Calculations on interstitial H in AlN [Fm-3m] (in the growth that favours it most) with r2SCAN with HSE06 band edges yield a charge-state +1 formation energy (E_F at the VB maximum) of 1.02 eV, a charge-state 0 formation energy (E_F at the VB maximum) of 5.80 eV and a charge-state -1 formation energy (E_F at the VB maximum) of 9.27 eV.
With r2SCAN with HSE06 band edges, we obtain for Li on Hg's site in Cu2HgGeSe2S2 [C2] (in the growth that favours it most) a charge-state 0 formation energy (E_F at the VB maximum) of 0.53 eV and a charge-state -1 formation energy (E_F at the VB maximum) of 0.55 eV.
With r2SCAN with HSE06 band edges, we obtain for interstitial O in Mg2Ge3O8 [C2/m] (in the growth that favours it most) a charge-state +1 formation energy (E_F at the VB maximum) of 2.28 eV, a charge-state 0 formation energy (E_F at the VB maximum) of 3.25 eV, a charge-state -1 formation energy (E_F at the VB maximum) of 7.27 eV and a charge-state -2 formation energy (E_F at the VB maximum) of 11.96 eV.
With r2SCAN+rVV10 with HSE06 band edges, we obtain for a Si_Sb center in Ag3SbSe4 [Pmn2_1, No. 31] (at the chemical potential limit most favorable to the defect) a charge-state 0 formation energy (E_F at the VB maximum) of 0.70 eV and a charge-state -1 formation energy (E_F at the VB maximum) of 0.75 eV.